Calculations on ZrSiSe (P4/nmm) with PET-MAD-S 1.6+D3(BJ) (machine-learned potential) yield a unit cell volume of 110.1 Å³ and a number of formula units Z of 2.
With r²SCAN, we obtain for La2YThN4 (R-3m) a volume of the unit cell (hexagonal axes) of 415.0 Å³ and a number of formula units Z of 3.
With MACE-MPA-0 (machine-learned potential), we obtain for TiSnO4 (P63mc) a unit cell volume (Z = 2) of 329.0 Å³ and a volume per atom of 27.42 Å³.
Calculations on Nb₃Rh₂Pt (P4/mmm) with r²SCAN yield a unit cell volume (Z = 1) of 94.81 Å³.
With vdW-DF-C09, we obtain for VTaCSe₂ (P3m1) a unit-cell volume (Z = 1) of 79.62 Å³ and a volume per atom of 15.92 Å³.
Calculations on Zn₂STe (P3m1) with DFT-LDA yield a unit cell volume of 90.61 Å³ and a number of formula units Z of 1.
Calculations on AuSi (Pmma) with r²SCAN yield a unit cell volume (Z = 16) of 611.2 Å³.
Calculations on potassium peroxide (P6₃/mmc) with vdW-DF3-opt2 yield a volume of the conventional unit cell of 138.5 Å³, a number of atoms in the cell of 8 and a volume per atom of 17.31 Å³.